Computed values

IrSCl [P3m1]; r2SCAN+rVV10; electrons per atom (filled shells, Ir 5d) 7.6; band centre from the valence band top (filled shells, Ir 5d) -2.76 eV; electrons per atom (filled shells, S 3p) 4.2; band centre from the valence band top (filled shells, S 3p) -4.40 eV; electrons per atom (filled shells, Cl 3p) 5.4; band centre from the valence band top (filled shells, Cl 3p) -4.56 eV
YCu2As2O4Te2 [C2/m]; r2SCAN; electrons per atom (filled shells, Y 4d) 1.1; band centre from the Fermi level (filled shells, Y 4d) -5.07 eV; electrons per atom (filled shells, Cu 3d) 9.8; band centre from the Fermi level (filled shells, Cu 3d) -2.76 eV; electrons per atom (filled shells, As 4s) 1.4; band centre from the Fermi level (filled shells, As 4s) -8.78 eV
H3TeSBr3 [P1]; r2SCAN+rVV10; electrons per atom (filled shells, S 3p) 4.1; band centre from the valence band top (filled shells, S 3p) -6.11 eV; electrons per atom (filled shells, Br 4p) 5.4; band centre from the valence band top (filled shells, Br 4p) -2.45 eV
InAu2BaSe4 [I222]; r2SCAN+rVV10; electrons per atom (filled shells, In 5p) 1.6; electrons per atom (filled shells, Se 4p) 4.8; band centre from the Fermi level (filled shells, Se 4p) -2.51 eV
Pt5PdMg4 [Pmmm]; r2SCAN; electrons per atom (filled shells, Pd 4d) 9.4; band centre from the Fermi level (filled shells, Pd 4d) -2.57 eV; electrons per atom (filled shells, Pt 5d) 9.3; band centre from the Fermi level (filled shells, Pt 5d) -3.06 eV
Cs2AcNpSe4 [P2/m]; r2SCAN+rVV10; electrons per atom (filled shells, Cs 5p) 6.0; band centre from the valence band top (filled shells, Cs 5p) -9.37 eV; electrons per atom (filled shells, Ac 6d) 1.8; electrons per atom (filled shells, Ac 5f) 0.4; band centre from the valence band top (filled shells, Ac 5f) -2.35 eV; electrons per atom (filled shells, Np 6d) 1.8
hexagonal MnPtGa [P63/mmc]; r2SCAN; electrons per atom (filled shells, Ga 4p) 2.6; band centre from the Fermi level (filled shells, Ga 4p) -3.98 eV
RhIn2Na3O6 [C2/m]; r2SCAN; electrons per atom (filled shells, In 5s) 0.6; band centre from the valence band top (filled shells, In 5s) -5.65 eV; electrons per atom (filled shells, In 5p) 0.7; band centre from the valence band top (filled shells, In 5p) -4.30 eV; electrons per atom (filled shells, Rh 4d) 7.4; band centre from the valence band top (filled shells, Rh 4d) -1.84 eV
CuIrTi2 [P4/mmm]; r2SCAN; electrons per atom (filled shells, Ti 3d) 2.9; band centre from the Fermi level (filled shells, Ti 3d) -2.33 eV; electrons per atom (filled shells, Ir 5d) 7.9; band centre from the Fermi level (filled shells, Ir 5d) -3.83 eV; electrons per atom (filled shells, Cu 3d) 9.7; band centre from the Fermi level (filled shells, Cu 3d) -3.34 eV
Cr2NaK3O8 [P-3m1]; r2SCAN; electrons per atom (filled shells, K 3p) 6.0; band centre from the valence band top (filled shells, K 3p) -11.06 eV; electrons per atom (filled shells, Cr 3d) 3.9; band centre from the valence band top (filled shells, Cr 3d) -3.31 eV; electrons per atom (filled shells, O 2p) 4.8; band centre from the valence band top (filled shells, O 2p) -1.69 eV
Ba2Pt4AuAs3 [P-4m2]; r2SCAN; electrons per atom (filled shells, Ba 5p) 6.0; band centre from the Fermi level (filled shells, Ba 5p) -13.17 eV; electrons per atom (filled shells, Pt 5d) 9.1; band centre from the Fermi level (filled shells, Pt 5d) -3.22 eV; electrons per atom (filled shells, Au 5d) 9.7; band centre from the Fermi level (filled shells, Au 5d) -4.33 eV
L21 SnFeRu2; r2SCAN; electrons per atom (filled shells, Ru 4d) 7.6; band centre from the Fermi level (filled shells, Ru 4d) -2.20 eV; electrons per atom (filled shells, Fe 3d) 6.4; band centre from the Fermi level (filled shells, Fe 3d) -3.47 eV; electrons per atom (filled shells, Sn 5s) 1.3; band centre from the Fermi level (filled shells, Sn 5s) -8.54 eV